Computed values

At the r²SCAN+rVV10 level, Sr2Au2Bi3 (space group #12) shows a single-crystal elastic constant C46 of -1.9 GPa.
According to HSE06 with spin–orbit coupling, p-type transport in Na7Al3O8 (space group #2) (remark: The holes are so heavy that they may hop rather than move in bands, which the calculation assumes) has a S (300 K, doping 1e+18 cm⁻³) of 753 uV/K, a S (300 K, doping 1e+19 cm⁻³) of 554 uV/K, a S (300 K, doping 1e+20 cm⁻³) of 356 uV/K and a S (300 K, doping 1e+21 cm⁻³) of 155 uV/K.
At the DFT (r2SCAN) level, Nb2TaVGe2 (space group #71) shows a bulk elastic modulus of 189 GPa.
At the DFT (r2SCAN) level, Mn2Pd8Te (space group #12) shows a bulk elastic modulus of 149 GPa.
At the HISS level, In substituting for Zn in Y2Ni3ZnGe4 (space group P-4m2) (1 in 4) shows a D(E) averaged from about 0.4 eV below to about 0.4 eV above EF of 0.269 states/eV per atom.
According to the study of a defect (r²SCAN, along one configuration coordinate), a substitutional Co impurity at the B site (Co_{B}) in MgB9N (space group #166) has a defect emission linewidth (FWHM) at room temperature of 0.40 eV and a Huang–Rhys parameter S of the defect center of 5.4.
According to r²SCAN with spin–orbit coupling, Zr2TiSe6 (space group #12) (remark: The undoped crystal's own electrons and holes change the coefficient by 10 μV/K or more up to 10¹⁹ per cm³ at 300 K, up to 10²⁰ at 600 K and up to 10²⁰ at 900 K, and the second set's often at heavier doping and lower temperature too. Those values hang on the gap, and on giving electrons and holes the same relaxation time. r2SCAN usually makes a gap too narrow. HSE06 gives these bands a gap of 0.47 eV) has an undoped Seebeck coefficient along the third-best conducting direction at room temperature of 110 uV/K, an undoped Seebeck coefficient along the third-best conducting direction at 600 K of 183 uV/K and an undoped Seebeck coefficient along the third-best conducting direction at 900 K of 182 uV/K.
At the r²SCAN+rVV10 level, Im-3m Cr(111) on R-3m Bi2Te2S(0001) (remark: this method failed a lab check: work of separation) shows an interface separation energy of 1.77 J m⁻².
At the HSE06 with spin–orbit coupling level, p-type transport in BaZn2P2 (space group #139) shows a maximum PF/τ at room temperature of 8.6 ×10¹⁰ W/(m K² s), a maximum PF/τ at 600 K of 34 ×10¹⁰ W/(m K² s) and a maximum PF/τ at 900 K of 66 ×10¹⁰ W/(m K² s).
At the DFT (r2SCAN) level, Co2Rh5Ir2 (space group #12) shows a Co-projected spin moment magnitude from a calculation with spin-orbit coupling of 2.05 Bohr magnetons.
According to r²SCAN shifted to the HSE06 gap with spin–orbit coupling, Rb2KAu3Bi2 (space group #166) has an ordinary refractive index at 589 nm of 4.13 and a n (E ∥ c, λ = 589 nm) of 4.56.
At the DFT-PBEsol level, Hf2V2W3 (space group #166) shows a wavenumber of the lowest-lying optical phonon at the Brillouin zone centre (negative if imaginary) of 92.23 1/cm, a ρab (phonon-limited, 300 K) of 36.62 uOhm cm, a phonon-induced electrical resistivity in the c direction at room temperature of 32.97 uOhm cm, an electron-phonon mass enhancement parameter λ of 0.784 and a 300 K electron mean free path of 2.623 nm.
According to HSE06 with spin–orbit coupling, conduction-band electrons in TiSnO4 (space group #109) has a S (900 K, doping 1e+18 cm⁻³) of -657 uV/K, a S (900 K, doping 1e+19 cm⁻³) of -459 uV/K, a S (900 K, doping 1e+20 cm⁻³) of -266 uV/K and a S (900 K, doping 1e+21 cm⁻³) of -108 uV/K.
According to DFT (r2SCAN), Cr2OSe (space group P21/m) has a me* (DOS) of 4.0 mₑ, an effective conduction band density of states (300 K) of 2e+20 per cm³, an energy offset of the next same-spin conduction band of 0.22 eV, a hole effective mass of 1.6 mₑ, a valence band DOS mass of 3.3 mₑ and an effective valence band density of states (300 K) of 1.5e+20 per cm³.
According to r²SCAN with HSE06 band edges, a missing Zn atom (v_{Zn}) in SrZn2(AsO4)2 (space group #14) (site 4e at 0.43 0.07 0.72, in the growth that favours it most) (remark: further charges may be stable) has a defect formation energy of the +2 charge state for EF at the valence band edge of 1.95 eV, a defect formation energy of the +1 charge state for EF at the valence band edge of 3.33 eV, a defect formation energy of the 0 charge state for EF at the valence band edge of 4.30 eV, a defect formation energy of the -1 charge state for EF at the valence band edge of 5.61 eV and a defect formation energy of the -2 charge state for EF at the valence band edge of 8.28 eV.
According to GAM, Fe5Sn (space group P-3m1) has a D(E) averaged from about 0.4 eV below to about 0.4 eV above EF of 0.634 states/eV per atom, a spin polarization near the Fermi level of -44.92 % and a maximum spin magnetic moment on a single atom of 2.686 Bohr magnetons.
According to DFT (r2SCAN), the Ce8BiTh3O24(02-21) surface (space group #164) (on: anion) has an E_ads(H) on an anion of -2.70 eV.
According to DFT (r2SCAN), Cs2TeO2F4 (space group #12) has an enthalpy of formation of -2.3 eV per atom.
At the DFT (r2SCAN) level, CsK(BF4)2 (space group #166) shows an energy above the ground-state hull of 1 meV atom⁻¹, a cohesive energy per atom of 5.00 eV per atom and a calculated density of 3.08 g/cm³.
At the r²SCAN+rVV10 level, PdCoO2 (0001)/Ti (0001), lattice match 3 shows an interface separation energy of 7.15 J m⁻², a smallest cross-interface atomic separation of 2.14 Å and a contact potential difference Φ(PdCoO2) − Φ(Ti) of 3.22 eV.
At the r²SCAN+rVV10 level, K2ZnS2 (space group Ibam) shows a volume per atom of 26 Å3/atom.
At the hybrid DFT (HSE06) level, Hg2Zn3Se4Te (space group #160) (at 2 GPa) shows a volume per atom of 26 Å3/atom.
According to RPBE, antifluorite Na2Se (space group #225) has a unit-cell parameter a of 6.964 Å. Experimentally, it has a = 6.809 Å (antifluorite).
At the vdW-DF3-opt2 level, B2 RhAl (space group #221) shows a unit-cell parameter a of 2.985 Å. Experimentally, RhAl (Pm-3m) has a = 2.98 Å (CsCl type).